[HSE06+D3] BeBr2 in Pca2_1: unit cell volume (12 atoms) = 292.4 Å³
[CAM-B3LYP] CdHg2Se2Te in Imm2: unit cell volume = 376.4 Å³, number of formula units Z = 2
[r2SCAN] SnGeSi2 in I212121: unit cell volume = 383.5 Å³, number of atoms in the cell = 16, volume per atom = 23.97 Å³
[PBEsol] BaZn4GeSi2 in P4/mmm: unit cell volume = 150.5 Å³, number of atoms in the cell = 8
[LDA] Sn2AsI in R-3m: unit cell volume (hexagonal axes) = 344.2 Å³, number of atoms in the cell = 12
[r2SCAN] AgAlP2O7 in P2_1/c: unit cell volume = 489.7 Å³, number of atoms in the cell = 44
[HSE12s] Li2MgIn in Fm-3m: unit cell volume = 300.2 Å³, number of atoms in the cell = 16, volume per atom = 18.76 Å³
[PBE+D3(BJ)] InGa2B2As5 in I-4m2: unit cell volume = 398.9 Å³, number of atoms in the cell = 20